DFT results

Q: What does r²SCAN+rVV10 give for Pm-3m Ti3AlC(100) on Pm-3m NbO(100)?
A: The separation work is 5.23 J/m2, the shortest film–substrate distance is 2.17 Å and the work function difference (film minus the substrate) is 0.991 eV.

Task: estimate the r²SCAN+rVV10 result for Fddd Ag2SO4(001) on Pnma Tl2BeF4(100).
Answer: separation work 0.48 J/m2, shortest film–substrate distance 2.35 Å and interface dipole barrier 0.98 eV

Task: estimate the r²SCAN+rVV10 result for WC(10-11) on top of Cu(111), coincidence cell 3.
Answer: separation work 3.54 J/m2, shortest film–substrate distance 2.15 Å and work function difference (film minus the substrate) -0.761 eV

Q: What does r²SCAN+rVV10 give for a Rh(001) coating on monoclinic tungsten trioxide-structured WO3(−101) (remark: this method failed a lab check: a work of adhesion's change between two substrates)?
A: The ideal work of separation (W_sep) is 0.910 J/m2, the work of adhesion (capped at twice the metal surface energy) is 0.914 J/m2 and the wetting angle is 135 °.

Task: estimate the r²SCAN+rVV10 result for P63/mmc CrSb(10-11) on P42/m PdS(001) (remark: this method failed a lab check: work of separation).
Answer: separation work 2.14 J/m2

Task: estimate the r²SCAN+rVV10 result for P4/mmm TiAlN2(001) [rock salt (100)] on R-3m GeSb2Te4(0001) (remark: this method failed a lab check: work of separation).
Answer: separation work 0.94 J/m2

Q: What does r²SCAN+rVV10 give for In4Sn3O12(001) on top of BaCu2Se2(001)?
A: The separation work is 1.30 J/m2 and the shortest film–substrate distance is 2.54 Å.

Task: estimate the r²SCAN+rVV10 result for ThRh3(100) on top of As2Te3(100) (remark: this method failed a lab check: work of separation).
Answer: separation work 3.22 J/m2

Task: estimate the r²SCAN+rVV10 result for a Pd(001) coating on anti-rutile-structured Ti2N(111) (remark: this method failed its lab check).
Answer: ideal work of separation (W_sep) 4.06 J/m2, work of adhesion (capped at twice the metal surface energy) 4.06 J/m2 and wetting angle 20 °

Task: estimate the r²SCAN+rVV10 result for NaMgF3(001) on top of LiTaO3(11-20).
Answer: separation work 2.19 J/m2, shortest film–substrate distance 1.99 Å and interface dipole barrier -1.24 eV

Task: estimate the r²SCAN+rVV10 result for cubic GaN(100) on top of BaTe(100).
Answer: separation work 1.41 J/m2, shortest film–substrate distance 2.50 Å and interface dipole barrier -0.02 eV

Q: What does r²SCAN+rVV10 give for I-42d CuInS2(110) on F-43m TbNiSb(110)?
A: The separation work is 1.45 J/m2, the shortest film–substrate distance is 2.28 Å and the interface dipole barrier is 1.23 eV.

Task: estimate the r²SCAN+rVV10 result for F-43m SiGe(110) on Fm-3m Rb2S(110).
Answer: separation work 0.86 J/m2, shortest film–substrate distance 2.19 Å and interface dipole barrier 3.67 eV

Q: What does r²SCAN+rVV10 give for Cr3C2(001) on top of NiSi(001)?
A: The separation work is 3.89 J/m2, the shortest film–substrate distance is 1.96 Å and the work function difference (film minus the substrate) is 0.246 eV.

Task: estimate the r²SCAN+rVV10 result for HgIn(01-12) on top of Cu(110).
Answer: separation work 2.24 J/m2, shortest film–substrate distance 2.63 Å and work function difference (film minus the substrate) -0.55 eV

Task: estimate the r²SCAN+rVV10 result for a Fe(110) coating on rock salt-structured NbC(001).
Answer: ideal work of separation (W_sep) 3.37 J/m2, work of adhesion (capped at twice the metal surface energy) 3.37 J/m2, wetting angle 79.2 ° and interfacial distance 1.41 Å